DFT results

Q: What does r²SCAN give for Ag7Zn7Fe3GaO3F27 in P3?
A: The volume is 12.5 Å³ per atom.